First-principles data

the RPA on the spins' coupling (on r2SCAN+U's orbitals) gives Ti$_{3}$O(PO$_{4}$)$_{3}$ [P2$_{1}$/m, No. 11] an energy of antiparallel relative to parallel spins in the random phase approximation of -24 meV per magnetic atom.
RPA, on the try's structure predicts that KO$_{2}$ [C2/c, No. 15] (remark: too small to rank the orders) has an energy of antiparallel relative to parallel spins in the random phase approximation of -1 meV per magnetic atom.